Ga4SiO8 (C2/m), interstitial Ga, in the growth that favours it most by r²SCAN with HSE06 band edges (remark: further charges may be stable) => formation energy with Fermi level at valence band top (charge +3) -6.19 eV, formation energy with Fermi level at valence band top (charge +2) -3.27 eV, formation energy with Fermi level at valence band top (charge +1) -0.55 eV
AgCuAl$_{2}$O$_{4}$ (P$\bar{6}$m2), N-for-O substitution, Wyckoff position 2g (0, 0, 0.18), chemical potential limit giving the lowest defect formation energy by r²SCAN with HSE06 band edges (remark: further charges may be stable) => formation energy with Fermi level at valence band top (charge -1) 5.14 eV
triclinic WO3 (P-1), interstitial Cu, in the growth that favours it most by r²SCAN with HSE06 band edges (remark: further charges may be stable) => formation energy with Fermi level at valence band top (charge +3) -4.60 eV, formation energy with Fermi level at valence band top (charge +2) -3.87 eV, formation energy with Fermi level at valence band top (charge +1) -1.79 eV
double perovskite Ba$_{2}$CaTeO$_{6}$, antisite Ca on the Te sublattice, optimal growth conditions for forming the defect by r²SCAN with HSE06 band edges => formation energy with Fermi level at valence band top (charge -1) 7.30 eV, formation energy with Fermi level at valence band top (charge -2) 9.37 eV, formation energy with Fermi level at valence band top (charge -3) 11.62 eV, formation energy with Fermi level at valence band top (charge -4) 14.29 eV
Cu2Al2SeS3 (C2), Cr on Cu's site, in the growth that favours it most by r²SCAN with HSE06 band edges => formation energy with Fermi level at valence band top (charge +2) 0.69 eV, formation energy with Fermi level at valence band top (charge +1) 0.04 eV, formation energy with Fermi level at valence band top (charge 0) 1.12 eV, formation energy with Fermi level at valence band top (charge -1) 3.88 eV, formation energy with Fermi level at valence band top (charge -2) 7.39 eV
LaV3O9 (P21/m), Cl on O's site, site 2e at 0.07 0.25 0.35, in the growth that favours it most by r²SCAN with HSE06 band edges (remark: further charges may be stable) => formation energy with Fermi level at valence band top (charge +1) -0.98 eV, formation energy with Fermi level at valence band top (charge 0) 1.75 eV
Cd$_{2}$Si$_{2}$AsP$_{3}$ (C2), As monovacancy, optimal growth conditions for forming the defect by r²SCAN with HSE06 band edges => formation energy with Fermi level at valence band top (charge -3) 7.57 eV
AgIn$_{3}$P$_{2}$Se$_{2}$ (P$\bar{4}$m2), C-for-P substitution, optimal growth conditions for forming the defect by r²SCAN+rVV10 with HSE06 band edges => formation energy with Fermi level at valence band top (charge 0) 3.31 eV, formation energy with Fermi level at valence band top (charge -1) 3.38 eV